Computed values

TlIn2AcI6 [R3, No. 146] by r2SCAN+rVV10 => dNN(Ac–I) 3.25 Å, dNN(In–I) 3.43 Å, dNN(Tl–I) 3.43 Å
Cs4HfS4 [I-42m, No. 121] by r2SCAN+rVV10 => dNN(Hf–S) 2.39 Å, dNN(Cs–S) 3.50 Å
RhO(OH) [Pmn21, No. 31] by r²SCAN => dNN(O–H) 1.07 Å, dNN(Rh–O) 2.03 Å
C9H10Br3NO [P-1, No. 2] by r2SCAN+rVV10 => dNN(H–O) 1.00 Å, dNN(C–H) 1.08 Å, nearest-neighbour spacing d(C–C) 1.33 Å, dNN(C–O) 1.38 Å, dNN(C–N) 1.49 Å, dNN(C–Br) 1.88 Å